r²SCAN run on B2 C1 Ho1 Rh2 (I4/mmm) finished: d_NN(B–C) = 1.49 Å, d_NN(Rh–B) = 2.17 Å, d_NN(Ho–C) = 2.66 Å
PBEsol run on LiTiRuSb (F-43m) finished: K_0 = 152 GPa
r2SCAN+rVV10 run on CsNaAgBr3 (P21/m) finished: d_NN(Ag–Br) = 2.66 Å, d_NN(Na–Br) = 2.87 Å, d_NN(Cs–Br) = 3.50 Å
r²SCAN run on Cl6 Cs1 Sn1 Y1(11-20) surface (P312), 10.8 Å film finished: surface ionization potential = 6.63 eV
r2SCAN+rVV10 run on C13H13ClN4O6 (P-1) finished: d_NN(O–Cl) = 1.44 Å
r²SCAN run on Cr5 Mn1 N3 (Cm) finished: largest atom-resolved magnetic moment = 3.09 μB, saturation magnetic polarisation J_s = 0.00 T, Fermi-level spin polarization magnitude = 0.00 %
r2SCAN+SOC run on TiMnPtGa (F-43m) finished: Pt orbital moment for magnetization along the c axis = 0.020 μB, local orbital moment on Pt for spin quantisation along the a axis = -0.007 μB
r2SCAN+rVV10 run on KSb2Cl7 (P-1) finished: 3p orbital population per K atom (occupied states) = 6.0, DOS-weighted average of E − E_VBM over occupied K 3p states = -11.93 eV, 5s orbital population per Sb atom (occupied states) = 1.9, DOS-weighted average of E − E_VBM over occupied Sb 5s states = -6.90 eV, 5p orbital population per Sb atom (occupied states) = 2.0, 3p orbital population per Cl atom (occupied states) = 5.5
r2SCAN+U+rVV10 run on Ag1 Cl4 Mn1 Tl1 (P21/m) finished: theoretical E_g^dir = 3.55 eV, theoretical band gap including spin-orbit coupling = 3.36 eV
r2SCAN+rVV10 run on C3H4BN2Cl3 (P-1) finished: energy separation between the two highest valence bands = 0.10 eV
r2SCAN+U+rVV10 run on Cl6 Co1 Rb1 Se1 (P1) finished: E_above_hull = 110 meV per atom, crystallographic density D_x = 2.87 g/cm^3
r²SCAN run on Nb1 O6 Sn1 Sr2 (I4/m) finished: average volume per atom = 13.6 Å3/atom
r2SCAN shifted to the HSE06 gap run on ordered Hf0.875Zr0.125O2 (I-4m2) finished: direct absorption edge (α = 1 μm⁻¹) = 6.30 eV, theoretical optical absorption onset relative to E_g = 0.08 eV, direct absorption edge (α = 10 μm⁻¹) = 6.50 eV, coefficient of direct absorption for 589 nm light = 0.00 per μm, photovoltaic efficiency limit of a 0.5 μm film from direct optical transitions = 0.0 %
r²SCAN run on As1 B2 F14 Y1 (P21/m) finished: crystallographic density D_x = 3.49 g/cm^3, E_hull (compound itself excluded from the hull) = -17 meV per atom, cohesive energy (E_coh) = 4.87 eV/atom
r2SCAN+rVV10 run on La3 P2 Se1 (Immm) finished: E_f = -2.04 eV/atom
r2SCAN+SOC run on ThOS (P4/nmm) finished: intrinsic S at 900 K = -197 μV K⁻¹
r²SCAN run on Fe8 Sc3 Y1 (R3m) finished: average Bader volume per Y atom = 14.7 Å^3, average Bader volume per Sc atom = 11.3 Å^3, average Bader volume per Fe atom = 16.6 Å^3
r2SCAN+rVV10 run on Pnnm RuSb2(110)/Cmcm InPO4(001) junction finished: shortest distance across the interface = 2.10 Å, interfacial dipole = -0.06 eV
r²SCAN run on TiTaNb4 (C2/m) finished: N(E_F) including spin-orbit coupling = 1.58 per eV per atom, E_coh with spin-orbit coupling = 6.24 eV/atom
r²SCAN run on Cl10 Sc7 (C2/m) finished: E_above_hull = 16 meV per atom, cohesive energy (E_coh) = 4.40 eV/atom, crystallographic density D_x = 2.67 g/cm^3
r2SCAN+rVV10 run on R-3c Al2O3(01-12) on F-43m LiZnN(100), fit 2 finished: work of separation = 2.10 J m-2, shortest distance across the interface = 1.79 Å, interfacial dipole = 1.05 eV
r2SCAN+rVV10 run on S8 V5 (P312) finished: N(E_F) = 0.22 per eV per atom
r2SCAN+SOC run on B8 Bi2 O15 (P-1), hole transport finished: S at carrier concentration 1e+18 cm⁻³ and T = 300 K = 555 μV K⁻¹, S at carrier concentration 1e+19 cm⁻³ and T = 300 K = 357 μV K⁻¹, S at carrier concentration 1e+20 cm⁻³ and T = 300 K = 163 μV K⁻¹, S at carrier concentration 1e+21 cm⁻³ and T = 300 K = 37 μV K⁻¹
r²SCAN run on Ca2Ir2Ga3 (C2/m) finished: K_0 = 87 GPa
HSE06 run on Al3 O8 Pb2 Sm1 (Pn-3m), Bi replacing Pb (BiPb) (remark: further charges may be stable; The perfect crystal gains by a distortion that a defect or a carrier set off in another calculation, so it is probably unstable at 0 K, and these numbers are for the undistorted form; 4f levels left out) finished: charge-state transition level (1+/0) referenced to the VBM = 3.25 eV, charge-state transition level (1+/0) under the CBM = 0.83 eV, charge-state transition level (0/1-) referenced to the VBM = 3.35 eV, charge-state transition level (0/1-) under the CBM = 0.72 eV
r²SCAN run on Ca2 Ga1 Rh2 Sn3 (Cm) finished: electric field gradient V_zz at Ga = 8.16 ×10²¹ V/m², gallium electric field gradient (EFG) asymmetry parameter = 0.14, absolute value of the nuclear quadrupole coupling constant of gallium = 33.8 MHz, frequency of the uppermost Ga NQR line = 16.9 MHz
HSE06 run on O2 Zr1 (Pca21), vacancy on the O sublattice (VO), site 4a at 0.13 0.43 0.36 (remark: further charges may be stable) finished: ZPL position for hole capture by a center of charge +1 = 3.71 eV, relaxation energy for hole capture in charge state +1 = 1.07 eV, mean phonon energy ħω for hole capture at q = +1 = 53 meV, lower bound on the HR factor for hole capture at charge +1 = 20.2, classical NMP hole-capture barrier (initial charge state +1) = 1.63 eV, PL band maximum ħω_max for radiative capture of a VBM hole in charge state +1 = 2.64 eV
r²SCAN run on ordered Ga0.6In0.4As0.8Sb0.2 (Cm) finished: frequency of the lowest Γ-point optical mode (negative values denote imaginary frequencies) = 50.99 cm^-1
r²SCAN run on Mg1 O4 Ru1 (P21/c) finished: DOS-weighted average phonon frequency ω_av = 389 cm^-1, Debye characteristic temperature from the first moment of the phonon spectrum = 746 K, widest gap in the phonon density of states = 46 cm^-1, energy of zero-point lattice vibrations = 72.4 meV per atom, c_V(298 K) = 0.583 J/g·K
r²SCAN run on Ce1 P2 Rh2 (P4/nmm) finished: maximum sphere-projected spin moment = 0.75 μB
PBEsol+DMFT run on ordered Nb3Mo0.25W0.75 (I4/mmm), +0.5% biaxial strain in the (001) plane finished: maximum dynamically screened moment of a d shell in the paramagnetic state = 0.137 μB, instantaneous d-shell moment (maximum over sites) = 1.767 μB, ratio of the quasiparticle effective mass to the band mass = 1.090
r2SCAN+D3(BJ) run on Hf1 Se4 V1 (P21/m), free-standing 2D crystal, 1 layer finished: cleavage energy E_cl = 0.39 J m-2